{"formula": "Sb2SeS2", "sg": "Pnma", "xc": "r2SCAN+rVV10", "crystallographic density Dx [g/cm³]": 5.05, "energy above the convex hull of competing phases [meV per atom]": 8, "cohesive energy (E_coh) [eV/atom]": 3.19}
{"formula": "Al2SbP", "sg": "R3m", "xc": "r2SCAN+rVV10", "crystallographic density Dx [g/cm³]": 3.49, "energy above the convex hull of competing phases [meV per atom]": 90, "cohesive energy (E_coh) [eV/atom]": 3.85}
{"formula": "amorphous Fe83B10Ni7", "xc": "r²SCAN", "remark": "a learned potential made the glass", "dens. [g/cm³]": 7.571, "average CN": 12.42, "avg. bond length [Å]": 2.528, "ΔE_form [eV/atom]": 0.081}
{"formula": "trigonal LuNaPoTe", "sg": "P3m1", "case": "SL with (m, n) = (3, 3)", "xc": "r²SCAN", "crystallographic density Dx [g/cm³]": 6.970, "mean NN distance [Å]": 3.122, "unit-cell parameter a [Å]": 4.400, "c-axis lattice parameter [Å]": 22.79, "mean Po–neighbor distance (6 nearest neighbors) [Å]": 3.201, "mean Te–neighbor distance (6 nearest neighbors) [Å]": 3.147}